First-principles data

When RbKSnBr₄ [I4mm] is calculated with r²SCAN+rVV10 shifted to the HSE06 gap, the real part of the refractive index at 589 nm with the electric field perpendicular to c is 2.21 and the refractive index at 589 nm for light polarized along c is 1.98.

We ran r²SCAN shifted to the HSE06 gap on SrLaMgRuO6 [Pc] and found that its refractive index at 54° from [001] at a wavelength of 589 nm is 2.40, its index of refraction at 19° to the a-axis for a wavelength of 589 nm is 2.42 and its refractive index along the b axis at 589 nm is 2.43.

When Rb₃Ce₂TmS₆ [C2/m] is calculated with r²SCAN+rVV10 shifted to the HSE06 gap, the refractive index at 589 nm normal to the ab plane is 1.99, the refractive index along the b axis at 589 nm is 2.08 and the refractive index na at 589 nm is 2.08.

We ran r²SCAN+U+rVV10 shifted to the HSE06 gap on Cr₃SeBr₇ [P3m1] and found that its real part of the refractive index at 589 nm with the electric field perpendicular to c is 2.58 and its refractive index at 589 nm for light polarized along c is 2.40.

When TlNiRuCl₆ [P312] is calculated with r²SCAN+U+rVV10 shifted to the HSE06 gap, the real part of the refractive index at 589 nm with the electric field perpendicular to c is 2.27 and the refractive index at 589 nm for light polarized along c is 2.37.

We ran r²SCAN+U shifted to the HSE06 gap on MgTi₂O₄ [P2₁] and found that its refractive index along the b axis at 589 nm is 1.94, its index of refraction at 31° to the a-axis for a wavelength of 589 nm is 2.28 and its refractive index at 31° from [001] at a wavelength of 589 nm is 2.40.

When RbYSe4 [P4/nbm] is calculated with r²SCAN+rVV10 shifted to the HSE06 gap, the real part of the refractive index at 589 nm with the electric field perpendicular to c is 3.07 and the refractive index at 589 nm for light polarized along c is 2.33.

We ran r²SCAN shifted to the HSE06 gap on Ag2GaBO4 [I-4] and found that its real part of the refractive index at 589 nm with the electric field perpendicular to c is 2.10 and its refractive index at 589 nm for light polarized along c is 2.07.

When Ba₂Ca₂Bi₂Se [I4/mmm] is calculated with r²SCAN shifted to the HSE06 gap with spin–orbit coupling, the real part of the refractive index at 589 nm with the electric field perpendicular to c is 3.27 and the refractive index at 589 nm for light polarized along c is 3.84.

When Fr₄CmO₄ [C2/m] is calculated with r²SCAN+rVV10 shifted to the HSE06 gap, the index of refraction at 30° to the a-axis for a wavelength of 589 nm is 1.95, the index of refraction at 589 nm along a principal axis tilted 25° from b is 2.05 and the refractive index at 51° from [001] at a wavelength of 589 nm is 2.38.

When Ba₃Sc(CO₃)F₇ [Cmcm] is calculated with r²SCAN shifted to the HSE06 gap, the refractive index na at 589 nm is 1.60, the refractive index along the b axis at 589 nm is 1.62 and the refractive index at 589 nm for light polarized along c is 1.54.

We ran r²SCAN shifted to the HSE06 gap on TmLuCu2O2Se2 [P4mm] and found that its real part of the refractive index at 589 nm with the electric field perpendicular to c is 2.85 and its refractive index at 589 nm for light polarized along c is 2.70.